First-principles data

When ReCoSr2O6 [P21/c] is calculated with r2SCAN+U, the bulk-to-shear modulus ratio is 2.56, the longitudinal sound velocity vL is 5.70 km/s, the shear wave velocity is 2.89 km/s, the vm is 3.24 km/s, the Debye characteristic temperature is 417 K and the amorphous limit of the lattice thermal conductivity is 1.2 W/(m·K). When CoFe7 [Pmmm] is calculated with DFT-r2SCAN (remark: metallic, and in good metals electrons carry most of the heat), the bulk-to-shear modulus ratio is 2.39, the longitudinal sound velocity vL is 5.93 km/s, the shear wave velocity is 3.07 km/s, the Debye characteristic temperature is 452 K and the amorphous limit of the lattice thermal conductivity is 1.3 W/(m·K). We ran DFT-r2SCAN on Al3Pt12V [P4/mmm] (remark: metallic, and in good metals electrons carry most of the heat) and found that its bulk-to-shear modulus ratio is 2.50, its longitudinal sound velocity vL is 4.69 km/s, its shear wave velocity is 2.40 km/s, its vm is 2.68 km/s, its Debye characteristic temperature is 326 K and its amorphous limit of the lattice thermal conductivity is 0.88 W/(m·K). We ran DFT-r2SCAN on SnZrAgS4 [Imma] (remark: metallic, and in good metals electrons carry most of the heat) and found that its bulk-to-shear modulus ratio is 3.08, its longitudinal sound velocity vL is 4.54 km/s, its shear wave velocity is 2.16 km/s, its vm is 2.43 km/s, its Debye characteristic temperature is 254 K and its amorphous limit of the lattice thermal conductivity is 0.61 W/(m·K). We ran DFT-r2SCAN on Ca2Pd2Au [Immm] (remark: metallic, and in good metals electrons carry most of the heat) and found that its bulk-to-shear modulus ratio is 3.05, its longitudinal sound velocity vL is 3.84 km/s, its shear wave velocity is 1.83 km/s, its vm is 2.06 km/s, its Debye characteristic temperature is 221 K and its amorphous limit of the lattice thermal conductivity is 0.54 W/(m·K). We ran DFT-r2SCAN on Pt2PdYGe2 [P-3m1] (remark: metallic, and in good metals electrons carry most of the heat) and found that its bulk-to-shear modulus ratio is 3.21, its longitudinal sound velocity vL is 4.19 km/s, its shear wave velocity is 1.96 km/s, its vm is 2.21 km/s, its Debye characteristic temperature is 253 K and its amorphous limit of the lattice thermal conductivity is 0.67 W/(m·K). When PtPdRh [P3m1] is calculated with DFT-r2SCAN (remark: metallic, and in good metals electrons carry most of the heat), the bulk-to-shear modulus ratio is 2.32, the longitudinal sound velocity vL is 4.60 km/s, the shear wave velocity is 2.40 km/s, the vm is 2.69 km/s, the Debye characteristic temperature is 327 K and the amorphous limit of the lattice thermal conductivity is 0.87 W/(m·K). When SnCa2SrSe4 [P2/m] is calculated with r2SCAN+rVV10, the bulk-to-shear modulus ratio is 1.65, the longitudinal sound velocity vL is 4.55 km/s, the shear wave velocity is 2.63 km/s, the vm is 2.92 km/s, the Debye characteristic temperature is 288 K and the amorphous limit of the lattice thermal conductivity is 0.60 W/(m·K). When ScHfZrCu [P4mm] is calculated with DFT-r2SCAN (remark: metallic, and in good metals electrons carry most of the heat), the bulk-to-shear modulus ratio is 1.97, the longitudinal sound velocity vL is 4.39 km/s, the shear wave velocity is 2.42 km/s, the vm is 2.69 km/s, the Debye characteristic temperature is 294 K and the amorphous limit of the lattice thermal conductivity is 0.69 W/(m·K). When Zn2PtCa2 [C2/m] is calculated with DFT-r2SCAN (remark: metallic, and in good metals electrons carry most of the heat), the bulk-to-shear modulus ratio is 2.67, the longitudinal sound velocity vL is 3.48 km/s, the shear wave velocity is 1.74 km/s, the vm is 1.95 km/s, the Debye characteristic temperature is 206 K and the amorphous limit of the lattice thermal conductivity is 0.49 W/(m·K). When Sn3InRh [C2/m] is calculated with DFT-r2SCAN (remark: metallic, and in good metals electrons carry most of the heat), the bulk-to-shear modulus ratio is 2.34, the longitudinal sound velocity vL is 3.90 km/s, the shear wave velocity is 2.03 km/s, the vm is 2.28 km/s, the Debye characteristic temperature is 236 K and the amorphous limit of the lattice thermal conductivity is 0.54 W/(m·K). When Cr2GeVS6 [R3] is calculated with DFT-r2SCAN, the bulk-to-shear modulus ratio is 1.70, the longitudinal sound velocity vL is 6.53 km/s, the shear wave velocity is 3.75 km/s, the vm is 4.16 km/s, the Debye characteristic temperature is 478 K and the amorphous limit of the lattice thermal conductivity is 1.2 W/(m·K). When Sn2AgYSe4 [P2/m] is calculated with r2SCAN+rVV10, the bulk-to-shear modulus ratio is 2.38, the longitudinal sound velocity vL is 3.98 km/s, the shear wave velocity is 2.07 km/s, the vm is 2.31 km/s, the Debye characteristic temperature is 234 K and the amorphous limit of the lattice thermal conductivity is 0.52 W/(m·K). When FeAlB2O6 [R-3] is calculated with r2SCAN+U, the bulk-to-shear modulus ratio is 1.70, the longitudinal sound velocity vL is 9.79 km/s, the shear wave velocity is 5.63 km/s, the vm is 6.25 km/s, the Debye characteristic temperature is 913 K and the amorphous limit of the lattice thermal conductivity is 2.8 W/(m·K). We ran DFT-r2SCAN on LaP3O9·3H2O [P-6] and found that its bulk-to-shear modulus ratio is 1.94, its longitudinal sound velocity vL is 4.95 km/s, its shear wave velocity is 2.73 km/s, its vm is 3.05 km/s, its Debye characteristic temperature is 409 K and its amorphous limit of the lattice thermal conductivity is 1.2 W/(m·K). We ran r2SCAN+U on CrLi2Cl4 [C2/c] and found that its bulk-to-shear modulus ratio is 2.35, its longitudinal sound velocity vL is 4.34 km/s, its shear wave velocity is 2.26 km/s, its vm is 2.53 km/s, its Debye characteristic temperature is 275 K and its amorphous limit of the lattice thermal conductivity is 0.66 W/(m·K). When Ni2CaGeSi [I4mm] is calculated with DFT-r2SCAN (remark: metallic, and in good metals electrons carry most of the heat), the bulk-to-shear modulus ratio is 1.92, the longitudinal sound velocity vL is 5.70 km/s, the shear wave velocity is 3.16 km/s, the vm is 3.52 km/s, the Debye characteristic temperature is 418 K and the amorphous limit of the lattice thermal conductivity is 1.1 W/(m·K). We ran DFT-r2SCAN on Ga2CuY8 [C2/m] and found that its bulk-to-shear modulus ratio is 2.12, its longitudinal sound velocity vL is 4.03 km/s, its shear wave velocity is 2.17 km/s, its vm is 2.42 km/s, its Debye characteristic temperature is 240 K and its amorphous limit of the lattice thermal conductivity is 0.52 W/(m·K). We ran DFT-r2SCAN on SrLiBO3 [P21/c] and found that its bulk-to-shear modulus ratio is 2.08, its longitudinal sound velocity vL is 5.63 km/s, its shear wave velocity is 3.05 km/s, its vm is 3.40 km/s, its Debye characteristic temperature is 446 K and its amorphous limit of the lattice thermal conductivity is 1.3 W/(m·K). When BaAu2S2 [I41/amd] is calculated with r2SCAN+rVV10, the bulk-to-shear modulus ratio is 3.88, the longitudinal sound velocity vL is 2.75 km/s, the shear wave velocity is 1.21 km/s, the vm is 1.36 km/s, the Debye characteristic temperature is 136 K and the amorphous limit of the lattice thermal conductivity is 0.32 W/(m·K). When Ba3PdAs4 [Immm] is calculated with r2SCAN+rVV10, the bulk-to-shear modulus ratio is 2.21, the longitudinal sound velocity vL is 3.80 km/s, the shear wave velocity is 2.02 km/s, the vm is 2.25 km/s, the Debye characteristic temperature is 216 K and the amorphous limit of the lattice thermal conductivity is 0.45 W/(m·K). When CrCoP2 [P21/m] is calculated with DFT-r2SCAN (remark: metallic, and in good metals electrons carry most of the heat), the bulk-to-shear modulus ratio is 1.43, the longitudinal sound velocity vL is 6.61 km/s, the shear wave velocity is 3.98 km/s, the vm is 4.40 km/s, the Debye characteristic temperature is 558 K and the amorphous limit of the lattice thermal conductivity is 1.5 W/(m·K). We ran DFT-r2SCAN on Sn2ScY3C [Immm] (remark: metallic, and in good metals electrons carry most of the heat) and found that its bulk-to-shear modulus ratio is 1.51, its longitudinal sound velocity vL is 5.15 km/s, its shear wave velocity is 3.05 km/s, its vm is 3.38 km/s, its Debye characteristic temperature is 346 K and its amorphous limit of the lattice thermal conductivity is 0.74 W/(m·K). When Rh2FeMg [P4/mmm] is calculated with DFT-r2SCAN (remark: metallic, and in good metals electrons carry most of the heat), the bulk-to-shear modulus ratio is 1.92, the longitudinal sound velocity vL is 5.70 km/s, the shear wave velocity is 3.16 km/s, the vm is 3.52 km/s, the Debye characteristic temperature is 434 K and the amorphous limit of the lattice thermal conductivity is 1.1 W/(m·K).